{"formula": "Nb₄ReRu₃", "sg": "No. 229", "xc": "PBE", "unit cell volume [Å³]": 257.1, "number of formula units Z": 2, "volume per atom [Å³]": 16.07}
{"formula": "Ti₄RhCu₃", "sg": "No. 99", "xc": "HSE06", "unit cell volume [Å³]": 115.6, "number of formula units Z": 1}
{"formula": "LaMn₂AcO₆", "sg": "No. 155", "xc": "r2SCAN", "unit-cell volume (hexagonal axes, Z = 3) [Å³]": 367.5, "volume per atom [Å³]": 12.25}
{"formula": "Mn₂GeSe₄", "sg": "No. 121", "xc": "MACE-MPA-0 (machine-learned potential)", "unit-cell volume (14 atoms) [Å³]": 368.5}
{"formula": "InSb2S4Cl", "sg": "C2/m", "xc": "r2SCAN+rVV10", "cell volume V (16 atoms) [Å³]": 493.4}
{"formula": "NbCrN₂", "sg": "No. 187", "xc": "PET-OMat-S (machine-learned potential)", "unit cell volume (Z = 1) [Å³]": 38.93}
{"formula": "NaNi3AlO8", "sg": "P-3m1", "xc": "r2SCAN+rVV10", "unit-cell volume [Å³]": 264.9, "number of formula units Z": 2}
{"formula": "LaCuSnS₃", "sg": "No. 63", "xc": "PBEsol", "unit cell volume (Z = 4) [Å³]": 513.6}
{"formula": "PtTiMoS₆", "sg": "No. 156", "xc": "r2SCAN+rVV10", "volume of the conventional unit cell (9 atoms) [Å³]": 169.6}
{"formula": "CeEuP2", "sg": "R-3m", "xc": "r2SCAN+rVV10", "unit cell volume (hexagonal axes) [Å³]": 300.6, "number of atoms in the cell": 12}
{"formula": "TaTiWMo5", "sg": "I4mm", "xc": "r2SCAN", "unit cell volume (16 atoms) [Å³]": 254.1}
{"formula": "Rb₂NaInCl₄", "sg": "No. 10", "xc": "r2SCAN+SOC", "cell volume [Å³]": 253.8, "number of formula units Z": 1, "volume per atom [Å³]": 31.73}
{"formula": "CuNiPd₃Se₄", "sg": "No. 4", "xc": "r2SCAN", "volume of the unit cell (Z = 2) [Å³]": 327.6}
{"formula": "ordered InP₀.₅As₀.₂₅Sb₀.₂₅", "sg": "No. 160", "xc": "r2SCAN+D3(BJ)-ATM+SOC", "conventional cell volume (hexagonal axes) [Å³]": 679.7, "number of atoms in the cell": 24}
{"formula": "β-Sn", "sg": "No. 141", "xc": "GFN1-xTB (tight binding)", "cell volume [Å³]": 88.84, "number of atoms in the cell": 4, "volume per atom [Å³]": 22.21}
{"formula": "K₂SBrCl₅", "sg": "No. 107", "xc": "r2SCAN", "unit-cell volume [Å³]": 476.7, "number of formula units Z": 2, "volume per atom [Å³]": 26.48}
{"formula": "Pd₂Au", "sg": "No. 71", "xc": "PET-MAD-S 1.6 (machine-learned potential)", "volume of the unit cell [Å³]": 95.30, "number of atoms in the cell": 6}
{"formula": "WTi₂", "sg": "No. 2", "xc": "r2SCAN", "conventional cell volume [Å³]": 98.70, "number of formula units Z": 2}
{"formula": "Ca(N3)2", "sg": "Fddd", "xc": "r2SCAN", "conventional cell volume (56 atoms) [Å³]": 736.4}
{"formula": "NaLiSi", "sg": "No. 129", "xc": "PBE", "conventional cell volume (6 atoms) [Å³]": 134.8}
{"formula": "Ta₇BiP", "sg": "No. 12", "xc": "r2SCAN+rVV10", "unit-cell volume [Å³]": 1315, "number of formula units Z": 8}
{"formula": "ZrTi₄N₅", "sg": "No. 71", "xc": "PET-MAD-S 1.6 (machine-learned potential)", "unit cell volume [Å³]": 202.3, "number of formula units Z": 2, "volume per atom [Å³]": 10.12}
{"formula": "CrAs₂", "sg": "No. 194", "xc": "r2SCAN", "unit cell volume (6 atoms) [Å³]": 103.1, "volume per atom [Å³]": 17.19}
{"formula": "HgZnSeTe", "sg": "No. 156", "xc": "r2SCAN", "unit-cell volume [Å³]": 115.6, "number of formula units Z": 1, "volume per atom [Å³]": 28.89}